Simulation summary

| Compound | Space group | Functional | Reflectivity for light of wavelength 450 nm [%] | Reflectivity for light of wavelength 550 nm [%] | Reflectivity for light of wavelength 633 nm [%] | Reflectivity for light of wavelength 650 nm [%] |
|---|---|---|---|---|---|---|
| Co2CrV | P4/mmm | DFT (r2SCAN) | 59 | 59 | 57 | 57 |